When C16H17IN2O3 (space group P-1, No. 2) is calculated with r2SCAN+rVV10, the energy separation ΔE to the next valence band is 0.00 eV.